Computed values

With a photodiode's simulation (drift-diffusion, with HSE06's gap and AMSET on r2SCAN's bands), we obtain for Sr2SnO4 (space group P42/ncm) (wavelength: 193, thickness: 2000, diameter: 80, bias: 5, gap: HSE06, bands: semilocal) a photodiode bandwidth of 4.21 GHz, a quantum efficiency at 193 nm of 100 %, a bandwidth-efficiency product of 4.21 GHz and a saturation current density of 452.0 A/cm².